{"formula": "H5 K3 Mn1", "sg": "I4/mcm", "xc": "DFT (r2SCAN)", "single-crystal elastic constant C11 [GPa]": 28.2, "single-crystal elastic constant C12 [GPa]": 7.0, "single-crystal elastic constant C13 [GPa]": 11.5, "single-crystal elastic constant C33 [GPa]": 33.9, "single-crystal elastic constant C44 [GPa]": 14.5, "single-crystal elastic constant C66 [GPa]": 11.0}
{"formula": "Ni5 O16 P4", "sg": "P-1", "xc": "r2SCAN+U and HSE06", "wavenumber of the most intense infrared band [cm-1]": 1188, "maximum IR mode intensity [km/mol]": 2944, "ΣI_IR [km/mol]": 19848, "highest polar longitudinal optical phonon frequency [cm-1]": 1253}
{"formula": "Co1 Hf1 Rh2", "sg": "P4/mmm", "xc": "DFT (r2SCAN)", "mean Bader effective charge QB of Hf [e]": 1.72, "mean Bader effective charge QB of Co [e]": 0.10, "mean Bader effective charge QB of Rh [e]": -0.91}
{"formula": "Al1 O8 Te2 V1", "sg": "P21/c", "xc": "r2SCAN+rVV10", "B/G": 1.39, "compressional wave velocity [km/s]": 4.63, "shear wave velocity [km/s]": 2.80, "vm [km/s]": 3.10, "Debye characteristic temperature [K]": 396, "minimum lattice thermal conductivity κ_min [W/(m·K)]": 1.0}
{"formula": "I1 N3 Rb2", "sg": "P4/mbm", "xc": "r2SCAN+rVV10", "bulk modulus B0 [GPa]": 20}
{"formula": "IrTe2/1L α-In2Se3 (octahedral In down) junction", "xc": "r2SCAN+rVV10", "contact work function [eV]": 5.136}
{"formula": "LiCaNiF6", "sg": "P-31c", "case": "at 300 K", "xc": "r2SCAN+U", "lattice thermal conductivity (kL) [W/(m·K)]": 3.5, "lattice thermal conductivity κ_pure of isotopically pure material [W/(m·K)]": 3.5, "lattice thermal conductivity at a crystallite size of 100 nm [W/(m·K)]": 2.9, "lattice component of thermal diffusivity [mm²/s]": 1.2, "ρc_v [MJ/(m³ K)]": 2.88, "heat-capacity-weighted anharmonic phonon linewidth as a percentage of frequency": 4.8}
{"formula": "Co1 Ni3", "sg": "I4/mmm", "xc": "EAM (force field)", "lowest optical-branch frequency at the BZ center (negative for an imaginary mode) [cm-1]": 205.3}